r2SCAN run on ZnTiWO6 in P21 finished: magnetic moment = 0.00 μB/atom
r2SCAN run on La2MnFe2 in C2/m finished: magnetic moment = 0.00 μB/atom
r²SCAN+U run on SnV3O9 in Cc finished: magnetic moment = 0.08 μB/atom
r²SCAN-L run on Ni2NbAl in Fm-3m finished: magnetic moment = 0.00 μB/atom
r2SCAN run on BaPo in Fm-3m finished: magnetic moment = 0.00 μB/atom
OFR2 run on Zr5Cr in P4/mmm finished: magnetic moment = 0.39 μB/atom
HSEsol run on Sr16Zn7SnP16 in P1 finished: magnetic moment = 0.00 μB/atom
r²SCAN+rVV10 run on CsIrGe in P4/nmm finished: magnetic moment = 0.04 μB/atom